ordered Hf0.5Zr0.5Os (space group Fm-3m) (spin-orbit: if heavy) was studied in Ziman's formula (on r2SCAN's electron-phonon coupling, with PBEsol's spin-orbit correction), where its rise of the phonon-limited resistivity with temperature at 300 K in r2SCAN, with any correction for spin-orbit coupling equals 0.368 % per K.
SnSc2Te (space group R-3m) (spin-orbit: if heavy) was studied in Ziman's formula (on r2SCAN's electron-phonon coupling, with PBEsol's spin-orbit correction), where its rise of the phonon-limited resistivity with temperature at 300 K in r2SCAN, with any correction for spin-orbit coupling equals 0.368 % per K.